Simulation summary

Compound  Symmetry  Case  Functional  E_vac − E_VBM [eV]  observed
2H-InAs  -  (10-10) facet, film 3.7 angstroms in thickness  RPBE  4.83  InAs (F-43m): surface ionisation energy 5.3 eV (photoemission threshold)
InGaPAs  R3m  (11-20) surface, 6.2 Å film  DFT-PBEsol  5.09  -